DFT results

Task: estimate the r2SCAN result for Na4RuSi (P4/nmm).
Answer: total spin moment per formula unit 0.00 μB

Q: What does r²SCAN+rVV10 give for Ba2VS4 (P2_1/m)?
A: The total spin moment per formula unit is 1.00 μB.